Calculated properties

RbAg$_{3}$S$_{2}$ (space group C2/m) | PBE | conventional cell volume (Z = 4): 575.8 Å³
IrCuZn4Si2 (space group P-6m2) | PET-OMAD-S (machine-learned potential) | conventional cell volume: 113.9 Å³ | number of formula units Z: 1
CoPd$_{2}$F$_{6}$ (space group P4$_{2}$/mnm) | r²SCAN+U | conventional cell volume: 238.5 Å³ | number of formula units Z: 2
AgCd$_{2}$GaTe$_{4}$ (space group I$\bar{4}$2m) | PET-OMAD-S (machine-learned potential) | conventional cell volume: 513.4 Å³ | number of atoms in the cell: 16
SrNiSn$_{3}$ (space group Fmm2) | r²SCAN+rVV10 | conventional cell volume (20 atoms): 483.5 Å³
GaB$_{5}$N$_{5}$P (space group P3m1) | rev-vdW-DF2 | conventional cell volume: 111.6 Å³ | number of atoms in the cell: 12
UAs$_{2}$ (space group P4/nmm) | PBE | conventional cell volume: 127.1 Å³ | number of atoms in the cell: 6
Cs$_{2}$TeCl$_{4}$I$_{2}$ (space group I4/m) | PBEsol | conventional cell volume (Z = 2): 643.4 Å³